Simulation summary

At the r²SCAN+rVV10 level, monoclinic Li₂TiTe₃ in C2/m shows a unit cell volume (24 atoms) of 579.6 Å³. At the r²SCAN+rVV10 level, monoclinic CsPbBiS₃ in P2₁/m shows a unit cell volume of 348.6 Å³, a number of formula units Z of 2 and a volume per atom of 29.05 Å³. At the r2SCAN level, orthorhombic Al₂MoO₆ in Pbcm shows a unit cell volume (36 atoms) of 554.4 Å³. According to r2SCAN, trigonal Ga₄NAs₃ in P3m1 has a unit cell volume (8 atoms) of 158.6 Å³ and a volume per atom of 19.83 Å³. At the PBEsol level, hexagonal RuPt in P6̄m2 shows a unit cell volume of 28.35 Å³ and a number of formula units Z of 1. According to r2SCAN, K3RbAuBr2Cl in Pm has a unit cell volume (8 atoms) of 291.3 Å³. At the r²SCAN+U level, cubic BaNiO₃ in Pm3̄m shows a unit cell volume (Z = 1) of 62.35 Å³ and a volume per atom of 12.47 Å³. At the LDA level, rhombohedral GeSi₃ in R3m shows a unit cell volume (hexagonal axes) of 240.8 Å³ and a number of formula units Z of 3.